Calculated properties

compound  symmetry  method  result
Bi₄InTe₇  P3̄m1, #164  r²SCAN+rVV10  Bi 6s electron count per atom (filled states) 2.0; normalized first moment of the occupied Bi 6s projected density of states about EF -11.19 eV; Bi 6p electron count per atom (filled states) 2.6; In 5s electron count per atom (filled states) 1.4; normalized first moment of the occupied In 5s projected density of states about EF -4.72 eV; In 5p electron count per atom (filled states) 1.6
Ra₂US₆  P4₂/nmc, #137  r²SCAN+rVV10  U 6d electron count per atom (filled states) 2.5; U 5f electron count per atom (filled states) 2.9; occupied U 5f band center relative to the valence band maximum -0.93 eV; S 3p electron count per atom (filled states) 4.7; occupied S 3p band center relative to the valence band maximum -3.26 eV
Ba₂Zn₅Sn₃  Ibam, #72  r²SCAN  Ba 5p electron count per atom (filled states) 6.0; normalized first moment of the occupied Ba 5p projected density of states about EF -13.70 eV; Zn 3d electron count per atom (filled states) 10; normalized first moment of the occupied Zn 3d projected density of states about EF -7.47 eV; Sn 5s electron count per atom (filled states) 1.7; normalized first moment of the occupied Sn 5s projected density of states about EF -7.36 eV
Sr3PtAu2  Cmmm  r²SCAN  Pt 5d electron count per atom (filled states) 9.6; normalized first moment of the occupied Pt 5d projected density of states about EF -2.65 eV; Au 5d electron count per atom (filled states) 9.9; normalized first moment of the occupied Au 5d projected density of states about EF -4.69 eV